Calculations on AlBAs₂ [R3m, #160] with DFT (PBEsol) yield a shear modulus (Hill average) of 59.86 GPa, a Young's modulus (Hill average) of 147.2 GPa, an elastic constant C11 of 166.6 GPa, an elastic constant C12 of 42.69 GPa and an elastic constant C13 of 44.16 GPa. With Boltzmann equation in PET-MAD, on a structure that the potential relaxed and DFT didn't, we obtain for SrBe₂As₂ [P3̄m1, #164] (temperature: 300, grain: 50) a mean lattice thermal conductivity at 300 K by the Boltzmann equation in a learned potential of 18.99 W/(m K), a lattice thermal conductivity in its best direction at 300 K by the Boltzmann equation in a learned potential of 21.93 W/(m K), a lattice thermal conductivity in its worst direction at 300 K by the Boltzmann equation in a learned potential of 13.12 W/(m K), a ratio of the best direction's lattice thermal conductivity to the worst's at 300 K by the Boltzmann equation in a learned potential of 1.67, a mean lattice thermal conductivity with one isotope of each element at 300 K by the Boltzmann equation in a learned potential of 19.17 W/(m K) and a mean width of the phonons, as a share of their frequency, at 300 K by the Boltzmann equation in a learned potential of 0.9 %. Calculations on Pb₂OSe [Pmmn, #59] with r2SCAN+rVV10 yield a density-of-states mass of the electrons of 0.76 mₑ, an electron mass in the lightest direction of 0.68 mₑ, an electron mass in the heaviest direction of 0.92 mₑ, an electrons' distance to the next band at their edge of 2.08 eV, a density-of-states mass of the holes of 1.04 mₑ and a hole mass in the lightest direction of 0.13 mₑ. With r2SCAN+rVV10, we obtain for BeCN2 [R3m] a calculated least direct gap of 5.13 eV. With r2SCAN+rVV10, we obtain for RbTlAl₂Te₄ [I422, #97] a density of 5.52 g/cm³, an energy above competing phases of 4 meV/atom and a cohesive energy of 3.34 eV/atom. With r2SCAN meta-GGA, we obtain for NdMnSbO [P4/nmm, #129] (remark: 4f moments left out) a largest atomic moment of 4.05 μB, a magnetisation of 0.00 T and a lead of parallel spins over the best other order of -345 meV per magnetic atom. Calculations on 3R-calcium digermanide [R3̄m, #166] with r2SCAN meta-GGA yield an energy of formation of -0.56 eV/atom. Calculations on D022 TiAl3 [I4/mmm] with DFT (PBEsol) yield a phonon-limited resistivity at 300 K of 9.9 μΩ cm. Experiment gives TiAl3 (I4/mmm) a resistivity of 20 μΩ cm (film, approximate value). Calculations on vulcanite cupric telluride [Pmmn, #59] with r2SCAN+rVV10 yield a density of 6.99 g/cm³, a cohesive energy of 3.39 eV/atom and a states at Fermi level of 0.355 per eV per atom. Measurements on it find a density of 7.09 g/cm³ (orthorhombic, 298 K) and a cohesive energy of 578 kJ/mol (heats of formation). Calculations on YbAuBi [P6₃mc, #186] with r2SCAN meta-GGA yield a density of 12.36 g/cm³, an energy above competing phases of -17 meV/atom, a cohesive energy of 3.32 eV/atom and a states at Fermi level of 0.25 per eV per atom. With r2SCAN+U, we obtain for CsFe₂F₇ [Pmma, #51] a largest atomic moment of 4.03 μB, a magnetisation of 0.00 T and a lead of parallel spins over the best other order of -125 meV per magnetic atom. Calculations on BeIn₂Si₄As₈ [I4̄, #82] with r2SCAN+rVV10 yield a calculated band gap of 1.14 eV.